Simulation summary

We ran LDA+U on F6 Li2 V1 in #162 and found that its total spin moment is 1.00 μB per formula unit.
We ran r2SCAN meta-GGA on Fe4 Pd5 in #139 and found that its total spin moment is 14.48 μB per formula unit.
We ran r2SCAN meta-GGA on BaCd2O3 in Imm2 and found that its total spin moment is 0.00 μB per formula unit.
When Fe1 O5 Sr2 Y1 in #36 is calculated with r2SCAN+U, the total spin moment is 0.00 μB per formula unit.
We ran r2SCAN+U on Cs2Ni2W3O12 in C2/m and found that its total spin moment is 0.00 μB per formula unit.
When Cs1 Hg1 Pu1 Te3 in #11 is calculated with r2SCAN+rVV10, the total spin moment is 0.00 μB per formula unit.
When HP-Bi2O3 in P31c is calculated with r2SCAN+rVV10, the total spin moment is 0.00 μB per formula unit.
When Mn5 Sc4 W1 in #123 is calculated with rev-vdW-DF2 (remark: another spin order may be lower), the total spin moment is 5.04 μB per formula unit.
We ran r2SCAN meta-GGA on Ni1 Pt7 Y6 in #148 and found that its total spin moment is 0.00 μB per formula unit.
When LiTa2S4 in P-3m1 is calculated with r2SCAN meta-GGA, the total spin moment is 0.00 μB per formula unit.
We ran r2SCANh on Ag7 As8 Cu1 Hg1 O32 Sr7 in #1 and found that its total spin moment is 0.00 μB per formula unit.
When Sc6VB8N3 in P-3m1 is calculated with r2SCAN meta-GGA, the total spin moment is 0.00 μB per formula unit.
We ran r2SCAN meta-GGA on Cr1 Ge1 O3 in #2 and found that its total spin moment is 0.00 μB per formula unit.
When Al1 Fe2 Si1 in #123 is calculated with r2SCAN meta-GGA, the total spin moment is 0.39 μB per formula unit.
When B1 Co1 W1 in #62 is calculated with r2SCAN meta-GGA, the total spin moment is 0.00 μB per formula unit.
When Hf2 Mn1 S4 in #12 is calculated with DFT (PBEsol) (remark: other calculations of this phase find no net moment), the total spin moment is 3.65 μB per formula unit.
We ran r2SCAN meta-GGA on Cd1 Ni4 Yb1 in #216 (remark: the magnetic order is undecided) and found that its total spin moment is 1.47 μB per formula unit.
We ran r2SCAN meta-GGA on Nb5N4 in Pmn21 and found that its total spin moment is 0.00 μB per formula unit.
When HoIr in Pm-3m is calculated with AM05 (remark: 4f moments left out), the total spin moment is 0.00 μB per formula unit.
We ran DFT (PBE) on Co1 Cu1 Mg14 O16 in #123 (remark: doubtful: a reported test of magnetic order or of stability may not show what is said of it; another spin order may be lower) and found that its total spin moment is 2.87 μB per formula unit.
We ran HSE06+D3 on B1 F7 S1 in #197 and found that its total spin moment is 0.00 μB per formula unit.
When O5 Si1 Sr1 Ti1 in #15 is calculated with PBE0, the total spin moment is 0.00 μB per formula unit.
When P2 Pd3 S8 in #164 is calculated with r2SCAN+rVV10, the total spin moment is 0.00 μB per formula unit.
When Co1 Mn3 O4 in #166 is calculated with DFT (PBE) (remark: another spin order may be lower), the total spin moment is 15.79 μB per formula unit.